First-principles data

Calculations on Hg2STe (space group P3m1, trigonal) with DFT (PBEsol) yield a conventional cell volume of 239.2 Å³ and a number of atoms in the cell of 8.

With r2SCAN meta-GGA, we obtain for elpasolite K2NaCuF6 a conventional cell volume (40 atoms) of 548.8 Å³ and a volume per atom of 13.72 Å³.

With r2SCAN meta-GGA, we obtain for KBH4 (potassium borohydride) (space group R3m, rhombohedral) a conventional cell volume (hexagonal axes, Z = 15) of 1248 Å³ and a volume per atom of 13.87 Å³.

Calculations on the cesium mercury telluride Cs2HgTe (space group Fm-3m, cubic) with r²SCAN+rVV10 yield a conventional cell volume of 694.2 Å³, a number of atoms in the cell of 16 and a volume per atom of 43.39 Å³.

With DFT (PBE), we obtain for SnPSe3 (space group P2_1/c, monoclinic) a conventional cell volume (Z = 4) of 543.6 Å³.

With r2SCAN meta-GGA, we obtain for B2 LuIr (space group Pm-3m, cubic) a conventional cell volume of 37.10 Å³ and a number of formula units Z of 1.

Calculations on ZnBeSe2 (space group Pmn21) with r²SCAN+rVV10 yield a conventional cell volume of 315.2 Å³, a number of atoms in the cell of 16 and a volume per atom of 19.70 Å³.

With HSEsol, we obtain for Li2EuGeS4 (space group I-42m, tetragonal) a conventional cell volume of 320.8 Å³, a number of atoms in the cell of 16 and a volume per atom of 20.05 Å³.

Calculations on Ba2SbH (space group P4/nmm, tetragonal) with PET-MAD-S 1.6 (machine-learned potential) yield a conventional cell volume of 257.4 Å³ and a number of atoms in the cell of 8.

With HSE06 hybrid DFT, we obtain for the titanium tin oxide Ti2SnO6 (space group P-31m, trigonal) a conventional cell volume (9 atoms) of 96.03 Å³ and a volume per atom of 10.67 Å³.

With SevenNet-0 (machine-learned potential), we obtain for Li2Fe2PAs (space group P4mm) a conventional cell volume of 86.89 Å³, a number of formula units Z of 1 and a volume per atom of 14.48 Å³.

Calculations on intermetallic LaCdIn5 (space group P4/mmm, tetragonal) with SevenNet-0 (machine-learned potential) yield a conventional cell volume (7 atoms) of 192.8 Å³.

With r2SCAN meta-GGA, we obtain for Be2Zn3S4Se (space group I-4m2, tetragonal) a conventional cell volume (Z = 2) of 360.3 Å³.

Calculations on the molybdenum niobium sulfide Mo3NbS8 (space group P-6m2, hexagonal) with GFN1-xTB (tight binding) (remark: doubtful: it relaxed to a cell whose proportions differ from the given one's by over 8%) yield a conventional cell volume of 208.6 Å³ and a number of atoms in the cell of 12.

With PBE+D3(BJ), we obtain for B2NP (space group C2/m, monoclinic) a conventional cell volume (16 atoms) of 191.9 Å³ and a volume per atom of 11.99 Å³.

Calculations on Ba3Sr2Ge2N6 (space group C2/c) with HSE06 hybrid DFT yield a conventional cell volume (Z = 4) of 988.5 Å³ and a volume per atom of 19.01 Å³.